Computed values

## intermetallic TiNi4Zn3 [Pmma, no. 51]
G0W0@r2SCAN results
τe at 2 eV (G₀W₀): 4.9 fs
G0W0 electron inelastic mean free path at 2 eV: 1.4 nm
G0W0 electron inelastic mean free path at 5 eV: 1.1 nm
inelastic lifetime τ of 2 eV holes in the G0W0 approximation: 4.3 fs
hole IMFP at 2 eV (G0W0): 0.4 nm